Computed values

AlMg₂LiTeSe₃ [P-3m1, trigonal] | r2SCAN+rVV10 | volumetric mass density: 4.05 g/cm³ | formation energy with respect to competing phases: 46 meV per atom | E_coh: 3.66 eV per atom
Sc4Mg5Pd2 [P2/m] | r²SCAN | B_0: 53 GPa
Li₂Cs₂SiS₄ [P-1, triclinic] | r2SCAN+rVV10 | electron occupation of the 5p subshell per cesium atom: 6.0 | cesium 5p band centre (filled states only, valence band top at zero): -7.64 eV | electron occupation of the 3p subshell per silicon atom: 2.2 | electron occupation of the 3p subshell per sulfur atom: 5.1 | sulfur 3p band centre (filled states only, valence band top at zero): -1.56 eV
RhWTa₆ [I4/mmm, tetragonal] | r²SCAN | volume-specific absorption cross-section σ_abs/V of a small sphere in H₂O (400–700 nm): 12 μm²/μm³ | volume-specific absorption cross-section σ_abs/V of a small sphere in H₂O (700–1350 nm): 3.7 μm²/μm³
Al₂InSb₃ [Cc, monoclinic], antisite Sb on the Al sublattice (SbAl), 4a site at (0.0, 0.42, 1.0) | r2SCAN+rVV10 with HSE06 band edges | number of unpaired spins in charge state +2: 0.00 | number of unpaired spins in charge state +1: 1 | number of unpaired spins in charge state 0: 0.00 | number of unpaired spins in charge state -1: 1 | number of unpaired spins in charge state -2: 0.00
C₁₆H₁₄N₄O₄ [P2₁/c, monoclinic] | r2SCAN+rVV10 | E_f: -0.20 eV per atom
Sr6Pt2N [P21/c] | r²SCAN | C11: 52.5 GPa | C12: 23.8 GPa | C13: 19.3 GPa | C22: 56.8 GPa | C23: 28.9 GPa | C33: 41.5 GPa
Rh₂Mg₂O₅ [Cmcm, orthorhombic] | r²SCAN | volumetric mass density: 6.21 g/cm³ | E_coh: 4.91 eV per atom
ScRbTe₂ [P6₃/mmc, hexagonal], (0001) biaxial strain, ε_∥ = +1.6%, ε_⊥ = 0 | r²SCAN (remark: without LO-TO splitting) | top zone-centre optical mode: 235 cm^-1
Sn3TeSe8 [R-3m], sheet, 1 layer | sX-LDA | theoretical band-gap energy: 0.68 eV
Ga2AlP2N [I-4m2] | PBEsol on HSE06 bands + SOC | mean mobility of electrons over crystal directions at room temperature: 837.8 cm²/Vs | μ_e,ab (300 K): 782.7 cm²/Vs | c-axis electron mobility μ_n (300 K): 948.0 cm²/Vs | orientation-averaged mobility of holes at room temperature: 130.2 cm²/Vs | hole mobility within the (001) plane at room temperature: 145.9 cm²/Vs | out-of-plane (c-axis) hole mobility at room temperature: 98.59 cm²/Vs
Ac3Fe2Ge6 [P-4m2], double counting: fixed, bands: r2scan, kelvin: 600 | r2SCAN+DMFT at 600 K with a fixed double counting | magnetic-ion share of the DMFT DOS at the gap edge where that share is smaller (0 if gapless or if a wide band sets the gap): 0.00 %
PtIrTi [P6₃/mmc, hexagonal] | PBEsol+DMFT | long-time d-shell moment in the paramagnet (maximum over sites): 0.051 μ_B | highest instantaneous on-site magnetic moment of the d electrons: 1.562 μ_B | quasi-particle mass in units of the bare band mass: 1.042
MgCdMnTe3 [P3m1] | r2SCAN+rVV10 | electron occupation of the 5p subshell per tellurium atom: 5.1 | tellurium 5p band centre (filled states only, valence band top at zero): -1.97 eV
ScMg₄Sr [F-43m, cubic] | AM05 | mean density of states in a window of roughly ±0.2 eV centred on E_F: 0.885 states/eV per atom
K₃Rh(C₂O₄)₂Cl₂·4H₂O [C2/m, monoclinic], holes in the valence band | r2SCAN + SOC (remark: The holes are so heavy that they may hop rather than move in bands, which the calculation assumes) | thermopower at room temperature for a doping level of 1e+18 cm⁻³: 718 μV K⁻¹ | thermopower at room temperature for a doping level of 1e+19 cm⁻³: 519 μV K⁻¹ | thermopower at room temperature for a doping level of 1e+20 cm⁻³: 320 μV K⁻¹ | thermopower at room temperature for a doping level of 1e+21 cm⁻³: 112 μV K⁻¹